crystal & space group & theory & result \\
\hline
BaRhIn$_{2}$ & Cmcm, orthorhombic & DFT (r2SCAN) & EFG V$_{zz}$ (Ba) 8.19 ×10²¹ V/m²; η$_{Q}$(Ba) 0.49; Ba NQCC (absolute value) 46.8 MHz; highest-frequency Ba NQR line 24.3 MHz; EFG V$_{zz}$ (Rh) 7.90 ×10²¹ V/m²; η$_{Q}$(Rh) 0.06 \\
Au$_{7}$Ga$_{3}$Sn & C2/m, monoclinic & DFT (r2SCAN) & EFG V$_{zz}$ (Sn) -25.1 ×10²¹ V/m²; η$_{Q}$(Sn) 0.64 \\
TiFe$_{3}$Rh$_{4}$ & P4/mmm, tetragonal & DFT (r2SCAN) & EFG V$_{zz}$ (Ti) -0.07 ×10²¹ V/m²; η$_{Q}$(Ti) 0.00; Ti NQCC (absolute value) 0.408 MHz; highest-frequency Ti NQR line 0.088 MHz; EFG V$_{zz}$ (Rh) -3.60 ×10²¹ V/m²; η$_{Q}$(Rh) 0.15 \\
SrPtZn$_{2}$Ge & Imm2, orthorhombic & DFT (r2SCAN) & EFG V$_{zz}$ (Sr) -1.24 ×10²¹ V/m²; η$_{Q}$(Sr) 0.57; Sr NQCC (absolute value) 9.16 MHz; highest-frequency Sr NQR line 1.49 MHz; EFG V$_{zz}$ (Ge) 5.26 ×10²¹ V/m² \\
Ag2HgSiSe2S2 & Fmm2 & DFT (r2SCAN) & EFG V$_{zz}$ (S) 9.50 ×10²¹ V/m²; η$_{Q}$(S) 0.42; S NQCC (absolute value) 15.9 MHz; highest-frequency S NQR line 8.20 MHz \\
Ca$_{2}$Os$_{2}$I & P6$_{3}$/mmc, hexagonal & r²SCAN+rVV10 & EFG V$_{zz}$ (Ca) -0.39 ×10²¹ V/m²; η$_{Q}$(Ca) 0.00; Ca NQCC (absolute value) 0.386 MHz; highest-frequency Ca NQR line 0.083 MHz; EFG V$_{zz}$ (I) 7.89 ×10²¹ V/m²; η$_{Q}$(I) 0.00 \\
AgAl & P-6m2, hexagonal & DFT (r2SCAN) & EFG V$_{zz}$ (Al) -0.91 ×10²¹ V/m²; η$_{Q}$(Al) 0.00; Al NQCC (absolute value) 3.23 MHz; highest-frequency Al NQR line 0.969 MHz \\
SrAl$_{2}$Si$_{2}$ & Pnma, orthorhombic & DFT (r2SCAN) & EFG V$_{zz}$ (Sr) -2.35 ×10²¹ V/m²; η$_{Q}$(Sr) 0.68; Sr NQCC (absolute value) 17.3 MHz; highest-frequency Sr NQR line 2.78 MHz \\
MoRhP & Pnma, orthorhombic & DFT (r2SCAN) & EFG V$_{zz}$ (Mo) -11.8 ×10²¹ V/m²; η$_{Q}$(Mo) 0.48; Mo NQCC (absolute value) 6.28 MHz; highest-frequency Mo NQR line 1.81 MHz; EFG V$_{zz}$ (Rh) -2.71 ×10²¹ V/m²; η$_{Q}$(Rh) 0.34 \\
ZrSe & P6$_{3}$/mmc, hexagonal & DFT (r2SCAN) & EFG V$_{zz}$ (Zr) -0.44 ×10²¹ V/m²; η$_{Q}$(Zr) 0.00; Zr NQCC (absolute value) 1.87 MHz; highest-frequency Zr NQR line 0.560 MHz; EFG V$_{zz}$ (Se) 7.28 ×10²¹ V/m²; η$_{Q}$(Se) 0.00 \\
Ti$_{5}$Pd$_{4}$In & Pmmm, orthorhombic & DFT (r2SCAN) & EFG V$_{zz}$ (In) -8.71 ×10²¹ V/m²; η$_{Q}$(In) 0.11; In NQCC (absolute value) 163 MHz; highest-frequency In NQR line 27.1 MHz \\
Pd$_{8}$Bi$_{4}$S & Pmm2, orthorhombic & DFT (r2SCAN) & EFG V$_{zz}$ (S) -4.23 ×10²¹ V/m²; η$_{Q}$(S) 0.25; S NQCC (absolute value) 7.10 MHz; highest-frequency S NQR line 3.59 MHz \\
Sc6WBi2 & P-62m & DFT (r2SCAN) & EFG V$_{zz}$ (W) 27.8 ×10²¹ V/m²; η$_{Q}$(W) 0.00; EFG V$_{zz}$ (Bi) 2.31 ×10²¹ V/m²; η$_{Q}$(Bi) 0.00; Bi NQCC (absolute value) 23.6 MHz; highest-frequency Bi NQR line 3.93 MHz \\
KTlSn$_{2}$Br$_{6}$ & R3, rhombohedral & r²SCAN+rVV10 & EFG V$_{zz}$ (K) 1.10 ×10²¹ V/m²; η$_{Q}$(K) 0.00; K NQCC (absolute value) 1.61 MHz; highest-frequency K NQR line 0.803 MHz; EFG V$_{zz}$ (Tl) 3.69 ×10²¹ V/m²; η$_{Q}$(Tl) 0.00 \\
Y$_{2}$Cr$_{4}$Zn$_{3}$C$_{3}$ & C2/c, monoclinic & DFT (r2SCAN) & EFG V$_{zz}$ (Y) 4.44 ×10²¹ V/m²; η$_{Q}$(Y) 0.62 \\
MgAu$_{7}$Ga$_{2}$Bi$_{2}$ & C2/m, monoclinic & DFT (r2SCAN) & EFG V$_{zz}$ (Mg) 0.23 ×10²¹ V/m²; η$_{Q}$(Mg) 0.02; Mg NQCC (absolute value) 1.11 MHz; highest-frequency Mg NQR line 0.334 MHz; EFG V$_{zz}$ (Ga) -6.82 ×10²¹ V/m²; η$_{Q}$(Ga) 0.16 \\
MgCdO$_{2}$ & Pmmn, orthorhombic & DFT (r2SCAN) & EFG V$_{zz}$ (Mg) 1.19 ×10²¹ V/m²; η$_{Q}$(Mg) 0.59; Mg NQCC (absolute value) 5.73 MHz; highest-frequency Mg NQR line 1.62 MHz; EFG V$_{zz}$ (Cd) 5.22 ×10²¹ V/m²; η$_{Q}$(Cd) 0.87 \\
Rb2Pt(OH)6 & P-3 & r²SCAN+rVV10 & EFG V$_{zz}$ (Rb) 0.66 ×10²¹ V/m²; η$_{Q}$(Rb) 0.00; Rb NQCC (absolute value) 2.12 MHz; highest-frequency Rb NQR line 1.06 MHz; EFG V$_{zz}$ (O) -13.0 ×10²¹ V/m²; η$_{Q}$(O) 0.68 \\
K$_{2}$LiLuAs$_{2}$ & Ibam, orthorhombic & r²SCAN+rVV10 & EFG V$_{zz}$ (As) 7.82 ×10²¹ V/m²; η$_{Q}$(As) 0.27; As NQCC (absolute value) 58.8 MHz; highest-frequency As NQR line 29.8 MHz \\
Cs6Au3I2Br & C2/m & r²SCAN+rVV10 & EFG V$_{zz}$ (I) 1.00 ×10²¹ V/m²; η$_{Q}$(I) 0.01; I NQCC (absolute value) 16.7 MHz; highest-frequency I NQR line 5.00 MHz; EFG V$_{zz}$ (Br) 1.12 ×10²¹ V/m²; η$_{Q}$(Br) 0.08 \\
LaPt$_{3}$Ge & I4mm, tetragonal & DFT (r2SCAN) & EFG V$_{zz}$ (La) 2.91 ×10²¹ V/m²; η$_{Q}$(La) 0.00; La NQCC (absolute value) 14.5 MHz; highest-frequency La NQR line 3.11 MHz; EFG V$_{zz}$ (Ge) -6.42 ×10²¹ V/m²; η$_{Q}$(Ge) 0.00 \\
Sc3Pd3Al2 & P63/mcm & DFT (r2SCAN) & EFG V$_{zz}$ (Sc) 1.11 ×10²¹ V/m²; η$_{Q}$(Sc) 0.44; Sc NQCC (absolute value) 5.90 MHz; highest-frequency Sc NQR line 1.24 MHz; EFG V$_{zz}$ (Pd) 9.49 ×10²¹ V/m²; η$_{Q}$(Pd) 0.27 \\
SrAg$_{2}$TeO$_{6}$ & P2$_{1}$/c, monoclinic & DFT (r2SCAN) & EFG V$_{zz}$ (Ag) -5.57 ×10²¹ V/m²; η$_{Q}$(Ag) 0.32; EFG V$_{zz}$ (Sr) -9.76 ×10²¹ V/m²; η$_{Q}$(Sr) 0.83; Sr NQCC (absolute value) 72.0 MHz; highest-frequency Sr NQR line 11.3 MHz \\
antimony trisulfide & R-3m, rhombohedral & r²SCAN+rVV10 & EFG V$_{zz}$ (Sb) -0.90 ×10²¹ V/m²; η$_{Q}$(Sb) 0.00; Sb NQCC (absolute value) 11.8 MHz; highest-frequency Sb NQR line 3.54 MHz \\